Computed values

DFT-r2SCAN run on Y2CoAl4Si2 (I4/mmm) finished: unit cell volume (Z = 2) = 322.0 Å³
vdW-DF-C09 run on YNi2 (Fd-3m) finished: unit cell volume (Z = 8) = 347.5 Å³
MACE-MPA-0 (machine-learned potential) run on LuGeSi (Cmcm) finished: unit cell volume (Z = 4) = 233.0 Å³, volume per atom = 19.41 Å³
DFT-PBEsol run on ScMoB2 (Amm2) finished: unit cell volume = 89.31 Å³, number of formula units Z = 2, volume per atom = 11.16 Å³